Computed values

compound  symmetry  case  functional  surface ionization potential (IP) [eV]
AmI2(0 0 1) slab  #14  7.6-Å-thick slab  r²SCAN  4.33
Ba3Sn2(1 0 5) slab  #96  terminated by BaSn over Ba2Sn, from the bulk band edges  r²SCAN  2.99